Computed values

crystal	symmetry	system	theory	remark	result	experimental value
Zn$_{2}$Ge$_{2}$As$_{3}$P	C2	temp. 300 K	r2SCAN	-	cutoff frequency for 50% of the phonon heat transport in 100 nm grains 69 cm⁻¹; cutoff frequency for 90% of the phonon heat transport in 100 nm grains 146 cm⁻¹	-
YScInN$_{3}$	P2/m	-	AM05	doubtful: it includes the strain energy of another functional's geometry	formation enthalpy -1.32 eV per atom	-
CaAgAu$_{2}$	Pmmn	-	r2SCAN	-	Ca 3d contribution to N(E$_{F}$) in states per eV per Ca atom 0.33; Ag 4d contribution to N(E$_{F}$) in states per eV per Ag atom 0.029; Au 5d contribution to N(E$_{F}$) in states per eV per Au atom 0.049	-
ZrSi2O6	C2/c	Al on Si's site, in the growth that favours it most	r2SCAN with HSE06 band edges	further charges may be stable	formation energy (charge +2, Fermi level at VBM) 1.92 eV; formation energy (charge +1, Fermi level at VBM) 2.46 eV; formation energy (charge 0, Fermi level at VBM) 1.88 eV; formation energy (charge -1, Fermi level at VBM) 3.77 eV	-
C12H12NaO12Y	C2221	-	r2SCAN+rVV10	-	convex hull distance ΔE$_{hull}$ 133 meV/atom; cohesive energy 5.20 eV per atom; density 2.01 g/cm³	-
PdGaF7	Cmcm	(010) surface	r2SCAN+rVV10	-	CBM depth below vacuum (semi-local functional) 8.83 eV; depth of the valence band maximum below the vacuum level in semilocal DFT 9.86 eV	-
NiPt	C2/m	-	HSE06	-	calculated VBM–CBM gap 0.00 eV	Pt0.5Ni0.5 (alloy, disordered fcc, Fm-3m): band gap 0 eV (a metal, no gap)
Sn$_{3}$Pt$_{2}$S$_{8}$Se$_{2}$	P3m1	[11$\bar{2}$0] axis strained uniaxially by -1%	rVV10	-	lowest optical-branch frequency at the BZ center (negative for an imaginary mode) 14.99 cm⁻¹	-
TaFe3	Cmcm	-	r2SCAN	-	net spin moment 1.41 Bohr magnetons per atom	-
Sc5InSi2	I4/mcm	-	r2SCAN	-	scandium 3d occupation number per atom 1.8; band center ε_3d − E$_{F}$ of occupied Sc states -1.68 eV; indium 5s occupation number per atom 1.3; band center ε_5s − E$_{F}$ of occupied In states -6.03 eV; indium 5p occupation number per atom 3.1; band center ε_5p − E$_{F}$ of occupied In states -1.81 eV	-
Ba$_{2}$AuAt	R$\bar{3}$m	-	r2SCAN+rVV10	-	imaginary part of the interband dielectric function at 0.5 eV 45; imaginary part of the interband dielectric function at 0.75 eV 18; imaginary part of the interband dielectric function at 1 eV 15; imaginary part of the interband dielectric function at 1.25 eV 5.9; imaginary part of the interband dielectric function at 1.5 eV 4.7; imaginary part of the interband dielectric function at 2 eV 4.8	-
CaPd$_{2}$Al$_{4}$	P4$_{2}$/mnm	-	r2SCAN	-	width of the hyperbolic region 0.00 eV; average interband ε₂ between 800 and 2500 nm 53	-
SrPdAs	P6$_{3}$/mmc	-	r2SCAN	-	max. phonon frequency 222 cm⁻¹; mean vibrational frequency 119 cm⁻¹; Debye temperature θ$_{D}$ from the average phonon frequency 229 K; widest gap in the phonon density of states 52 cm⁻¹; ZPE 22.2 meV/atom; c$_{v}$ at 298 K 0.269 kJ/(kg K)	-
Y$_{2}$CClF	P3m1	-	r2SCAN+rVV10	-	fluorine 2p occupation number per atom 5.5; barycentre of the filled part of the F 2p band referenced to the valence band edge E$_{v}$ -6.41 eV	-
Na2InAlS4	I-4	-	LDA	-	atomic volume 23.3 Å³/atom	-
SnMgSeTe	P6$_{3}$mc	-	HSE06	-	calculated VBM–CBM gap 1.22 eV	-
Ga$_{30}$As$_{21}$Se$_{49}$ glass	-	-	r2SCAN+rVV10	a learned potential made the glass	harmonic vibrational heat capacity per unit mass at 100 K 0.221 kJ/(kg K); harmonic vibrational heat capacity per unit mass at 150 K 0.270 kJ/(kg K); harmonic vibrational heat capacity per unit mass at 200 K 0.293 kJ/(kg K); harmonic vibrational heat capacity per unit mass at 250 K 0.306 kJ/(kg K); harmonic vibrational heat capacity per unit mass at 300 K 0.313 kJ/(kg K); harmonic vibrational heat capacity per unit mass at 400 K 0.321 kJ/(kg K)	-
CsLaTe$_{2}$	R$\bar{3}$m	-	PET-OMat-S+D3(BJ) (machine-learned potential)	-	atomic volume 42.2 Å³/atom	-
Hg$_{2}$CdS$_{3}$	Cmc2$_{1}$	-	r2SCAN+rVV10	-	density 6.64 g/cm³; formation energy with respect to competing phases 32 meV/atom; cohesive energy 2.40 eV per atom	-
Na$_{2}$Rh$_{2}$NpS$_{6}$	C2/m	-	r2SCAN	-	electron mass parallel to the b-axis 1.1 mₑ; m$_{e}$* (6° from [100]) 1.1 mₑ; m$_{e}$* at 6° from the ab-plane normal 3.0 mₑ	-
Ge2MoO6	C2/c	(110) surface, ending in Ge over 3 O, from the bulk band edges	HSE06	-	conduction band minimum below the vacuum level 4.89 eV	-
Cl7Tl3U	P1	-	r2SCAN+U	-	effective mass of electrons at an angle of 8° to [1$\bar{1}$0] 17 mₑ; effective mass m$_{n}$* for electrons 6° away from the c axis 29 mₑ	-
Y4SnTe2Se	P2/m	-	r2SCAN+rVV10	-	ε′(633 nm) 4.5; imaginary permittivity ε″ at 633 nm 7.5	-
AgZnGaSe$_{3}$	Cm	-	r2SCAN + SOC	The undoped crystal's own electrons and holes change the coefficient by 10 μV/K or more up to 10¹⁸ per cm³ at 600 K and up to 10¹⁹ at 900 K, and the second set's often at heavier doping and lower temperature too. Those values, of which some even have their sign reversed, hang on the gap, and on giving electrons and holes the same relaxation time. r2SCAN usually makes a gap too narrow. HSE06 gives these bands a gap of 1.14 eV	S (undoped, highest-σ direction, 600 K) -152 μV/K; S (undoped, highest-σ direction, 900 K) -81 μV/K; intrinsic Seebeck coefficient along the second most conductive axis at 600 K -446 μV/K; intrinsic Seebeck coefficient along the second most conductive axis at 900 K -313 μV/K; zero-doping Seebeck coefficient at 600 K in the third most conductive principal direction -488 μV/K; zero-doping Seebeck coefficient at 900 K in the third most conductive principal direction -342 μV/K	-
WPd$_{6}$Cu	P4/mmm	-	r2SCAN	-	DOS at E$_{F}$ 0.42 per eV per atom	-
C$_{8}$H$_{8}$N$_{6}$NiS$_{2}$	P2$_{1}$/c	-	r2SCAN+rVV10	-	valence-band effective DOS at 300 K 2.8e+20 cm⁻³; energy separation to the next valence band of the same spin 0.00 eV; absolute VBM↑–VBM↓ separation 0.33 eV	-
LaCoTeO$_{6}$	P312	-	r2SCAN+U	-	La root mean square displacement (1D RMSD) at 0 K 0.034 Å; Co root mean square displacement (1D RMSD) at 0 K 0.034 Å; Te root mean square displacement (1D RMSD) at 0 K 0.028 Å; O root mean square displacement (1D RMSD) at 0 K 0.055 Å	-
gadolinium stannate	Fd$\bar{3}$m	neutral tin vacancy defect (VSn), Sn-rich	r2SCAN	-	ΔE$_{f}$ without atomic relaxation 13.10 eV; total magnetic moment change ΔM 0.0 μ_B	-
CuGa$_{3}$P$_{2}$Se$_{2}$	P$\bar{4}$m2	-	r2SCAN	signs depend on the cell's orientation	bare electronic contribution to r$_{51}$ -2.61 pm/V; bare electronic contribution to r$_{13}$ -2.73 pm/V	-
Hf$_{2}$AuSb$_{3}$	P$\bar{4}$m2	-	r2SCAN	-	imaginary part of the interband dielectric function at 0.5 eV 36; imaginary part of the interband dielectric function at 0.75 eV 36; imaginary part of the interband dielectric function at 1 eV 27; imaginary part of the interband dielectric function at 1.25 eV 19; imaginary part of the interband dielectric function at 1.5 eV 17; imaginary part of the interband dielectric function at 2 eV 17	-
MoCo$_{2}$Al	Fm$\bar{3}$m	spiral order, spins rotating in 90° steps	LDA	-	net spin moment 0.00 Bohr magnetons per atom	-
LiAlSi	F-43m	-	PBEsol	-	longitudinal wave velocity of the polycrystalline aggregate 8.325 km s⁻¹; aggregate shear-wave velocity V$_{S}$ 5.234 km s⁻¹; Debye temperature derived from elastic moduli 665.6 K	-